Simulation summary

## AsPSeTe2 [R3m]
r²SCAN+rVV10 results
unit cell volume (hexagonal axes, 15 atoms): 382.8 Å³